Calculated properties

Q: What does r2SCAN+rVV10, with independent particles give for RbLa3Te4 (P63/mmc)?
A: The extinction coefficient κ of the film at a wavelength of 365 nm is 0.81 and the index of refraction of the film at 365 nm is 2.87.

Q: What does r2SCAN, with independent particles give for ScRuGe (#189)?
A: The extinction coefficient κ of the film at a wavelength of 365 nm is 3.13 and the index of refraction of the film at 365 nm is 3.00.

Q: What does r2SCAN, with independent particles give for SrAuSb (P63/mmc)?
A: The extinction coefficient κ of the film at a wavelength of 365 nm is 2.07 and the index of refraction of the film at 365 nm is 2.23.

Task: estimate the r2SCAN, with independent particles result for Hf2Zr2N3 (#12).
Answer: extinction coefficient κ of the film at a wavelength of 365 nm 2.41 and index of refraction of the film at 365 nm 1.60

Task: estimate the r2SCAN with the gap of HSE06, with independent particles result for Zr2Os3Sb2 (R3m).
Answer: extinction coefficient κ of the film at a wavelength of 365 nm 3.00 and index of refraction of the film at 365 nm 4.13

Q: What does r2SCAN, with independent particles give for TaCuAl (#38)?
A: The extinction coefficient κ of the film at a wavelength of 365 nm is 2.29 and the index of refraction of the film at 365 nm is 2.45.

Q: What does r2SCAN, with independent particles give for Sr2CuGa (#160)?
A: The extinction coefficient κ of the film at a wavelength of 365 nm is 1.42 and the index of refraction of the film at 365 nm is 1.07.